DFT results

Heusler Co2TiAl by DFT-r2SCAN → CIE 1976 lightness 76, CIE 1976 a* coordinate 0.00, b* -4, C* 4
orthorhombic Cu4CaCdSi2Te8 (#38) by DFT-HSE06 → mass per unit volume 5.287 g cm⁻³, average nearest-neighbor distance ⟨dNN⟩ 2.601 Å, unit-cell edge length a 8.986 Å, unit-cell parameter b 8.939 Å, c lattice constant 11.60 Å, average distance d_avg from Ca to the 4 nearest atoms 3.024 Å
hexagonal Ti6CoTe2 (#189) by DFT-r2SCAN → 450 nm reflectance 51 %, 550 nm reflectance 48 %, 633 nm reflectance 55 %, 650 nm reflectance 56 %
hexagonal SrHOBr (#186) by DFT-PBEsol → Debye temperature (elastic) 239.4 K
Sr3CaSn12 (P4/mmm) by DFT-r2SCAN → electronic density of states N(EF) with SO coupling 0.24 per eV per atom
FeIr3 (Pm-3m) by DFT-r2SCAN → NN Fe–Ir separation 2.69 Å
Ru with Tl in solid solution (450 K) by DFT-r2SCAN → GB segregation free energy -0.992 eV, lowest site segregation energy ΔE_seg -1.318 eV, change in crystal volume due to one solute atom 7.403 Å^3
tetragonal HgBeS2 (#122), lanthanum incorporated on the mercury sublattice by DFT-HSE06 (remark: further charges may be stable) → (0/+) level relative to the valence band maximum 2.48 eV, (0/+) level's depth below the conduction band minimum 0.02 eV, (-/0) level relative to the valence band maximum 2.48 eV, (-/0) level's depth below the conduction band minimum 0.01 eV
Tl(10-11)/Na4OI2(001) by r2SCAN+rVV10 with HSE06 band edges (remark: this method failed a lab check: a barrier's change between two metals on one substrate) → n-type SBH 1.70 eV, p-type SBH 2.02 eV
α-quartz SiO2, boron incorporated on the silicon sublattice adjacent to fluorine at an interstitial site by DFT-r2SCAN (remark: B_Si–F_i(-2) is lower with its parts further apart; B_Si–F_i can rearrange into a lower defect; F_i can rearrange into a lower defect) → binding energy of the complex (energy released on pairing) for B_Si^- + F_i^- -> (B_Si–F_i)^2- -1.52 eV
monoclinic Sr3MgAg3 (#12) by DFT-r2SCAN → volume per atom 30 Å³ per atom
chalcopyrite MgSnSb2 by DFT-PBEsol (remark: without LO-TO splitting) → highest Γ-point phonon frequency 251 cm-1
monoclinic ZrS2Br2 (#12), -1% biaxial strain in the (001) plane by r2SCAN+D3(BJ) → lowest q = 0 optical phonon frequency ν_opt (minus sign if imaginary) 65.54 cm-1
rhombohedral SrPdGa2 (#166) by DFT-r2SCAN → 450 nm reflectance 33 %, 550 nm reflectance 48 %, 633 nm reflectance 55 %, 650 nm reflectance 57 %
monoclinic C12H13ClN2O4 (#4) by r2SCAN+rVV10 → NN H–O separation 0.98 Å, NN H–N separation 1.01 Å, NN C–H separation 1.08 Å, NN C–O separation 1.26 Å, NN C–N separation 1.33 Å, dNN(C–C) 1.36 Å
orthorhombic La5FeZn2 (#55) by DFT-r2SCAN → zz component of the Fe electric-field-gradient tensor in its principal axis system 4.22 ×10²¹ V/m², EFG asymmetry parameter η at the Fe site 0.42, zz component of the Zn electric-field-gradient tensor in its principal axis system -2.31 ×10²¹ V/m², EFG asymmetry parameter η at the Zn site 0.69, Zn quadrupolar coupling magnitude 6.80 MHz, highest ν_NQR(Zn) 1.89 MHz
tetragonal MnGaAl2As4 (#121) by DFT-r2SCAN → mass per unit volume 4.30 g cm⁻³, ΔE vs. competing phases 115 meV atom⁻¹, E_coh 3.51 eV/atom, density of states at the Fermi energy 0.26 per eV per atom
MgGaAlSe3Te (P1) by DFT-PBEsol → electron effective mass 0.19 m_0
Ba2Si3O8 (P21/c) by DFT-r2SCAN → electron effective mass 0.48 m_0
monoclinic Ba2Ca(BO3)2 (#12), p-type carriers by r2SCAN+SOC → Seebeck coefficient at 600 K and a carrier concentration of 1e+18 cm⁻³ 789 uV/K, Seebeck coefficient at 600 K and a carrier concentration of 1e+19 cm⁻³ 591 uV/K, Seebeck coefficient at 600 K and a carrier concentration of 1e+20 cm⁻³ 393 uV/K, Seebeck coefficient at 600 K and a carrier concentration of 1e+21 cm⁻³ 201 uV/K
monoclinic ordered Ta0.5Nb0.5W (#6), on the lattice of TaW2Mo by DFT-PBEsol → density of states within about 0.2 eV of the Fermi energy 0.636 states/eV per atom, ⟨vF⟩ 6.381 10⁵ m/s, orientationally averaged unscreened plasma frequency 7.856 eV, direction-averaged ρλ 6.963 10⁻¹⁶ Ω m²
MnF3 (P21/c) by r2SCAN+U → valence-band effective DOS at 300 K 2.1e+20 cm^-3, energy separation to the next valence band of the same spin 0.09 eV, absolute energy difference between the majority- and minority-spin VBMs 2.23 eV
Cs2Li2NpTe4 (C2/m) by r2SCAN+rVV10 → magnetic moment per atom 0.0 μB per atom
amorphous Hf50Ti33W17 oxide by r2SCAN+rVV10 (remark: a learned potential made the glass) → electronic dielectric constant 4.52, static dielectric constant κ 20.0
orthorhombic MnSe2 (#58) by DFT-r2SCAN → G-modulus 28 GPa, E-modulus 70 GPa
orthorhombic Li2CdP4O12 (#62) by DFT-r2SCAN → zz component of the Li electric-field-gradient tensor in its principal axis system -0.104 ×10²¹ V/m², EFG asymmetry parameter η at the Li site 0.89, Li quadrupolar coupling magnitude 0.101 MHz, highest ν_NQR(Li) 0.057 MHz, zz component of the Cd electric-field-gradient tensor in its principal axis system 7.62 ×10²¹ V/m², EFG asymmetry parameter η at the Cd site 0.77
Cu3AsSeS3 (Amm2) by DFT-r2SCAN → mass per unit volume 4.843 g cm⁻³, average nearest-neighbor distance ⟨dNN⟩ 2.284 Å, unit-cell edge length a 7.513 Å, unit-cell parameter b 7.571 Å, c lattice constant 10.62 Å
beta-ZnP2O6 by DFT-r2SCAN → vibrational Helmholtz energy A_vib at 50 K 96 meV atom⁻¹, vibrational Helmholtz energy A_vib at 100 K 94 meV atom⁻¹, vibrational Helmholtz energy A_vib at 200 K 84 meV atom⁻¹, vibrational Helmholtz energy A_vib at 298 K 69 meV atom⁻¹, vibrational Helmholtz energy A_vib at 1000 K -162 meV atom⁻¹
triclinic Zn(AsF6)2 (#2), electrons as charge carriers by r2SCAN+SOC → maximum S²σ/τ at 300 K 3.6 ×10¹⁰ W/(m K² s), maximum S²σ/τ at 600 K 9.8 ×10¹⁰ W/(m K² s), maximum S²σ/τ at 900 K 17 ×10¹⁰ W/(m K² s)
BaEu2PtO5 (P-4b2) by DFT-r2SCAN → μ0M 1.06 T, spin polarization at EF 100 %
HgSnSTe (I-4m2) by r2SCAN+rVV10 → calculated band gap 0.0 eV
orthorhombic Ni2Ge (#62) by DFT-r2SCAN → median phonon energy weighted by contribution to the resistivity at 77 K 12 meV